DFT results

| Crystal | Space group | Functional | Result |
|---|---|---|---|
| Rb2KHg2Cl7 | I4/mmm | r2SCAN+rVV10 shifted to the HSE06 gap | calculated onset above band gap 1.37 eV; onset of direct absorption at 10 per μm 3.52 eV; direct absorption at 589 nm 0.00 per μm; efficiency of an ideal solar cell 0.5 μm thick by direct absorption 2.1 % |
| orthorhombic Na$_{3}$GaP$_{2}$ | #72 | r2SCAN shifted to the HSE06 gap | calculated onset above band gap 0.23 eV; onset of direct absorption at 10 per μm 2.31 eV; direct absorption at 589 nm 1.8 per μm; efficiency of an ideal solar cell 0.5 μm thick by direct absorption 18.9 % |
| monoclinic CoAmO$_{3}$ | #12 | r2SCAN+U shifted to the HSE06 gap | calculated onset above band gap 0.13 eV; onset of direct absorption at 10 per μm 2.61 eV; direct absorption at 589 nm 0.00 per μm; efficiency of an ideal solar cell 0.5 μm thick by direct absorption 10.4 % |
| rhombohedral CrSiS$_{3}$ | #148 | r2SCAN+rVV10 shifted to the HSE06 gap | calculated onset above band gap 0.04 eV; onset of direct absorption at 10 per μm 2.66 eV; direct absorption at 589 nm 0.00 per μm; efficiency of an ideal solar cell 0.5 μm thick by direct absorption 11.7 % |
| monoclinic Ti$_{3}$O(PO$_{4}$)$_{3}$ | #11 | r2SCAN+U shifted to the HSE06 gap | calculated onset above band gap 0.36 eV; onset of direct absorption at 10 per μm 4.44 eV; direct absorption at 589 nm 0.28 per μm; efficiency of an ideal solar cell 0.5 μm thick by direct absorption 9.7 % |
| orthorhombic ordered Ba$_{0.5}$Sr$_{1.5}$Pb | #26 | r2SCAN shifted to the HSE06 gap | calculated onset above band gap 0.12 eV; onset of direct absorption at 10 per μm 1.24 eV; direct absorption at 589 nm 63 per μm; efficiency of an ideal solar cell 0.5 μm thick by direct absorption 8.7 % |
| tetragonal BaBiSe$_{2}$F | #129 | r2SCAN+rVV10 shifted to the HSE06 gap | calculated onset above band gap 0.00 eV; onset of direct absorption at 10 per μm 1.43 eV; direct absorption at 589 nm 51 per μm; efficiency of an ideal solar cell 0.5 μm thick by direct absorption 31.7 % |
| tetragonal Ba$_{8}$As$_{5}$H | #82 | r2SCAN+rVV10 shifted to the HSE06 gap | calculated onset above band gap 0.04 eV; onset of direct absorption at 10 per μm 2.07 eV; direct absorption at 589 nm 12 per μm; efficiency of an ideal solar cell 0.5 μm thick by direct absorption 25.1 % |
| triclinic C$_{24}$H$_{18}$Cl$_{2}$N$_{2}$PdS$_{2}$ | #2 | r2SCAN+rVV10 shifted to the HSE06 gap | calculated onset above band gap 0.04 eV; onset of direct absorption at 10 per μm 2.02 eV |
| Ag3ClF2 | Pmmn | r2SCAN shifted to the HSE06 gap | calculated onset above band gap 1.82 eV; onset of direct absorption at 10 per μm 3.79 eV; direct absorption at 589 nm 0.12 per μm; efficiency of an ideal solar cell 0.5 μm thick by direct absorption 3.4 % |
| tetragonal ZnRuTaO$_{6}$ | #102 | r2SCAN shifted to the HSE06 gap | calculated onset above band gap 0.12 eV; onset of direct absorption at 10 per μm 2.69 eV; direct absorption at 589 nm 0.00 per μm; efficiency of an ideal solar cell 0.5 μm thick by direct absorption 16.5 % |
| monoclinic Li$_{3}$AmBr$_{6}$ | #5 | r2SCAN+rVV10 shifted to the HSE06 gap | calculated onset above band gap 0.14 eV; onset of direct absorption at 10 per μm 6.21 eV; direct absorption at 589 nm 0.00 per μm; efficiency of an ideal solar cell 0.5 μm thick by direct absorption 6.7 % |
| rhombohedral Cs$_{3}$La$_{3}$CeS$_{8}$ | #166 | r2SCAN+rVV10 shifted to the HSE06 gap | calculated onset above band gap 0.21 eV; onset of direct absorption at 10 per μm 2.93 eV; direct absorption at 589 nm 0.00 per μm; efficiency of an ideal solar cell 0.5 μm thick by direct absorption 7.4 % |
| TaNbSe4 | P-6m2 | r2SCAN+rVV10 shifted to the HSE06 gap | calculated onset above band gap 0.12 eV; onset of direct absorption at 10 per μm 0.71 eV; direct absorption at 589 nm 10 per μm; efficiency of an ideal solar cell 0.5 μm thick by direct absorption 11.0 % |
| monoclinic SnGeS$_{3}$ | #14 | r2SCAN+rVV10 shifted to the HSE06 gap | calculated onset above band gap 0.28 eV; onset of direct absorption at 10 per μm 3.11 eV; direct absorption at 589 nm 0.00 per μm; efficiency of an ideal solar cell 0.5 μm thick by direct absorption 12.1 % |
| triclinic Sr$_{4}$PdTi$_{3}$O$_{12}$ | #2 | r2SCAN shifted to the HSE06 gap | calculated onset above band gap 0.34 eV; onset of direct absorption at 10 per μm 3.07 eV; direct absorption at 589 nm 0.00 per μm; efficiency of an ideal solar cell 0.5 μm thick by direct absorption 9.9 % |
| monoclinic NaMoF$_{6}$ | #12 | r2SCAN+U shifted to the HSE06 gap | calculated onset above band gap 0.08 eV; onset of direct absorption at 10 per μm 5.66 eV; direct absorption at 589 nm 0.00 per μm; efficiency of an ideal solar cell 0.5 μm thick by direct absorption 2.1 % |
| FeOBr | Pmmn | r2SCAN+U+rVV10 shifted to the HSE06 gap | calculated onset above band gap 0.56 eV; onset of direct absorption at 10 per μm 3.05 eV; direct absorption at 589 nm 0.00 per μm; efficiency of an ideal solar cell 0.5 μm thick by direct absorption 8.3 % |
| monoclinic SrPb$_{2}$GeTe$_{4}$ | #10 | r2SCAN shifted to the HSE06 gap + SOC | calculated onset above band gap 0.24 eV; onset of direct absorption at 10 per μm 1.33 eV; direct absorption at 589 nm 71 per μm; efficiency of an ideal solar cell 0.5 μm thick by direct absorption 6.0 % |
| monoclinic FeP$_{4}$O$_{12}$ | #4 | r2SCAN+U shifted to the HSE06 gap | calculated onset above band gap 0.02 eV; onset of direct absorption at 10 per μm 1.42 eV; efficiency of an ideal solar cell 0.5 μm thick by direct absorption 30.9 % |
| rhombohedral Ca$_{2}$HgOsO$_{6}$ | #146 | r2SCAN shifted to the HSE06 gap | calculated onset above band gap 0.11 eV; onset of direct absorption at 10 per μm 1.44 eV; efficiency of an ideal solar cell 0.5 μm thick by direct absorption 28.1 % |
| rhombohedral K$_{2}$YNb$_{6}$Cl$_{18}$ | #148 | r2SCAN shifted to the HSE06 gap | calculated onset above band gap 0.01 eV; onset of direct absorption at 10 per μm 0.94 eV; efficiency of an ideal solar cell 0.5 μm thick by direct absorption 15.1 % |
| orthorhombic Ni$_{2}$GeSe$_{4}$ | #62 | r2SCAN shifted to the HSE06 gap | calculated onset above band gap 0.05 eV; onset of direct absorption at 10 per μm 2.03 eV; direct absorption at 589 nm 13 per μm; efficiency of an ideal solar cell 0.5 μm thick by direct absorption 25.9 % |
| monoclinic Hg$_{2}$In$_{2}$PaI$_{6}$ | #12 | r2SCAN+rVV10 shifted to the HSE06 gap | calculated onset above band gap 0.94 eV; onset of direct absorption at 10 per μm 4.18 eV; direct absorption at 589 nm 0.00 per μm; efficiency of an ideal solar cell 0.5 μm thick by direct absorption 1.5 % |